Simulation summary

At the r2SCAN meta-GGA level, LiSiBO₄ (I4̄) shows a powder d_eff of 0.38 pm/V, a largest second-harmonic generation d coefficient for all-parallel polarisations of 0.52 pm/V and a Miller's delta of 0.091 pm/V.
According to r²SCAN+rVV10 shifted to the HSE06 gap, Cs3K2AuBi2 (R-3m) has a refractive index in the long-wavelength limit of 2.78, a clamped-ion dielectric permittivity ε(∞) of 7.70, a refractive index n (λ = 589 nm) of 3.92, a birefringence Δn at long wavelengths of 0.593, a birefringence Δn at 589 nm of 1.642 and a direct absorption onset at α = 1 μm⁻¹ of 1.65 eV.
At the MVS level, CdInBiSe (R3m) (remark: doubtful: the gap is so narrow that the bands may be crossed or inverted) shows a calculated band gap E_g of 0.14 eV.
At the optPBE-vdW level, the (11-20) surface of In2S3 (R-3c) (13.1 Å film) shows a conduction band minimum below the vacuum level of 6.08 eV.
According to r²SCAN+rVV10, C₁₆H₁₈CuN₄O₁₂ (P1̄) has a C44 of 8.1 GPa, a C55 of 43.5 GPa, a C66 of 11.6 GPa, a C14 of -1.8 GPa, a C15 of 21.9 GPa and a C16 of -15.2 GPa.
At the r²SCAN+rVV10 level, Na(110) on a Ta-terminated Ta₂N(101̄1) (ε-Fe2N structure) substrate shows an interfacial cleavage energy of 1.57 J/m^2, an adhesion work (no more than twice the surface energy of the metal) of 0.53 J/m^2, a contact angle of 0 degrees and an interfacial distance of 2.09 Å.
According to r²SCAN+rVV10, TaVSe₃ (C2/m) has an enthalpy of formation of -0.87 eV/atom.
According to r²SCAN+rVV10, K₅AgO₂Se (P4/mmm) has an E_hull of 0.0 meV per atom, a cohesive energy per atom of 2.97 eV/atom and a mass density of 2.75 g cm⁻³.
According to DFT (PBEsol), La₂In (Pnma) has a lattice parameter a of 6.920 Å, a b of 5.526 Å, a c of 9.766 Å, a mass density of 6.984 g cm⁻³, a mean nearest-neighbor separation of 3.267 Å and a shortest interatomic distance of 3.210 Å.
At the BEEF-vdW level, Al substituting for In (AlIn) (site 1 of 2) in CdIn₂SeTe₃ (P1) (1 out of 10) shows a calculated widest band gap in the vicinity of the Fermi level of 0.998 eV and a calculated gap between the highest occupied and lowest unoccupied levels of 0.998 eV.
At the r2SCAN meta-GGA level, BaPt₂Zn₃ (P6/mmm) shows a bare plasma frequency ω_pl of 5.42 eV, a root-mean-square Fermi velocity of 7.61 ×10⁵ m/s, a ρλ of 13.9 ×10⁻¹⁶ Ω m², a minimum plasma frequency of 4.28 eV, a ħω_p (max) of 7.18 eV and a resistivity–mean free path product along the best axis of 8.26 ×10⁻¹⁶ Ω m².
According to r2SCAN meta-GGA, Ti2CuPd5 (I4/mmm) (-1.2% biaxial strain in the (001) plane) has a strain component in the direction normal to (001) of 1.342 %.
According to r²SCAN's bands fitted to HSE06's (with spin-orbit coupling), AcAs (Fm3̄m) (temperature: 600, bands: hse06, carriers: electrons, doping: 19) has a band-gap energy of the bands employed, from HSE06 with spin-orbit coupling (SOC) of 0.26 eV.
According to r2SCAN meta-GGA, La₂MgAu₃Ge₄ (P4̄m2) has an intensity reflection coefficient at 450 nm of 53 %, an intensity reflection coefficient at 550 nm of 52 %, an intensity reflection coefficient at 633 nm of 52 % and an intensity reflection coefficient at 650 nm of 52 %.
At the r²SCAN+rVV10 level, the (1 0 0) face of thionyl fluoride (SOF₂) (Pca2₁) shows a surface energy per unit area of 0.09 J/m^2.
According to Kwant, on bands from HSE06 with spin-orbit coupling, Mg₂SeS (P4̄m2) (remark: or more) has a tunneling resistance-area product (RA) at zero bias of 5 log₁₀ of Ω cm².
According to r2SCAN meta-GGA, Fe₂CuGa (I4/mmm) has an electric field gradient (EFG) V_zz at iron nuclei of 3.98 ×10²¹ V/m², a Fe-site field-gradient asymmetry parameter of 0.00, an electric field gradient (EFG) V_zz at copper nuclei of -4.51 ×10²¹ V/m², a Cu-site field-gradient asymmetry parameter of 0.00, an absolute value of eQV_zz/h at the copper nucleus of 24.0 MHz and a highest pure quadrupole resonance frequency of copper of 12.0 MHz.
According to r²SCAN + spin-orbit coupling, hole carriers in WMo₃Se₄S₄ (P3m1) (remark: The undoped crystal's own electrons and holes change the coefficient by 10 μV/K or more up to 10¹⁸ per cm³ at 600 K and up to 10¹⁹ at 900 K, and the second set's often at heavier doping and lower temperature too. Those values hang on the gap, and on giving electrons and holes the same relaxation time. r2SCAN usually makes a gap too narrow. HSE06 gives these bands a gap of 0.90 eV) has a S at carrier concentration 1e+18 cm⁻³ and T = 900 K of 17 uV/K, a S at carrier concentration 1e+19 cm⁻³ and T = 900 K of 364 uV/K, a S at carrier concentration 1e+20 cm⁻³ and T = 900 K of 269 uV/K and a S at carrier concentration 1e+21 cm⁻³ and T = 900 K of 122 uV/K.
At the HSE06 hybrid DFT level, indium(III) selenide (In₂Se₃) (I4₁/amd) shows a calculated band gap E_g of 1.06 eV. When In2Se3 (α) is measured, the band gap is 1.2 eV.
At the r²SCAN + spin-orbit coupling level, conduction-band electrons in Sn₃S₄ (C2/m) (remark: The undoped crystal's own electrons and holes change the coefficient by 10 μV/K or more up to 10¹⁸ per cm³ at 600 K and up to 10¹⁹ at 900 K, and the second set's often at heavier doping and lower temperature too. Those values hang on the gap, and on giving electrons and holes the same relaxation time. r2SCAN usually makes a gap too narrow. HSE06 gives these bands a gap of 0.73 eV) shows a maximum power factor divided by relaxation time at 300 K of 14 ×10¹⁰ W/(m K² s), a maximum power factor divided by relaxation time at 600 K of 40 ×10¹⁰ W/(m K² s) and a maximum power factor divided by relaxation time at 900 K of 64 ×10¹⁰ W/(m K² s).
According to r²SCAN+U and HSE06, MnGe(SO4)3 (R3c) has a piezoelectric stress coefficient e_33 maximized over crystal orientation of 0.16 C m⁻², a largest longitudinal piezoelectric charge coefficient of 3.9 pC/N, a highest piezoelectric d constant for shear deformation of 6.6 pC/N, a largest longitudinal open-circuit electric field per unit uniaxial stress of 67.9 mV m/N, a largest squared electromechanical coupling coefficient for thickness vibration of 0.5 % and a square of the largest thickness-shear coupling factor k of 1.6 %.
At the r2SCAN meta-GGA level, Er₃Si₅ on top of GaP(001) shows an interfacial energy per unit area (γ_int) of -0.04 J/m^2.
At the r2SCAN meta-GGA level, bridgmanite (magnesium metasilicate) (Pnma) (600 K) shows a phononic part of the thermal conductivity for heat flow along the crystallographic a axis of 7.4 W/(m·K), a b-axis lattice thermal conductivity of 7.8 W/(m·K) and a c-axis phonon thermal conductivity k_ph of 7.8 W/(m·K).
According to DFT (PBEsol), Ni₂MnGa (I4/mmm) (P = 10 GPa) has a volumetric strain of -4.748 %.
At the r2SCAN meta-GGA level, ScHfAu2 (P4/mmm) shows a hyperbolic bandwidth of 0.00 eV and an average interband contribution to Im(ε) in the 800–2500 nm range of 25.
According to RPBE, the Ni₃IrSi₈ (1 1 1) surface (Pm3̄m) (nonmagnetic calculation) has a surface energy per unit area of 0.90 J/m^2.
At the r²SCAN+rVV10 level, Rb₃AgPu₂S₆ (C2/m) shows a DOS effective mass m_d* of the conduction band of 14 m0, a N_C (300 K) of 1.4e+21 cm⁻³, an energy of the next same-spin conduction band above the lowest conduction band of 0.03 eV, an effective mass of holes of 3.1 m0, a m_h* (DOS) of 6.1 m0 and a VB effective density of states at 300 K of 3.8e+20 cm⁻³.
According to r2SCAN meta-GGA, CsAgH₂ (I4̄2d) has an electron effective mass m* of 0.26 m0.
According to r2SCAN meta-GGA, Zr2Pd2InSb (I-42d) (at 300 K) has a phononic part of the thermal conductivity for heat flow along the crystallographic a axis of 12 W/(m·K), a b-axis lattice thermal conductivity of 12 W/(m·K) and a c-axis phonon thermal conductivity k_ph of 11 W/(m·K).
At the HSE06 hybrid DFT level, K₂CuIrH₆ (P3̄m1) (+1% biaxial strain parallel to (0001)) shows a wavenumber of the lowest-lying optical phonon at the Brillouin zone centre (negative if imaginary) of -36.18 cm⁻¹.
At the DFT-LDA level, Ti₄ZrTe₁₀ (P3̄m1) (remark: doubtful: it includes the strain energy of another functional's geometry) shows an enthalpy of formation of -0.73 eV/atom.
At the HSE06 hybrid DFT level, interstitial H in Sr2InTaO6 (P21/c) shows a trap level E_t − E_v (1+/1-) of 4.36 eV and a trap depth E_c − E_t (1+/1-) of 1.49 eV.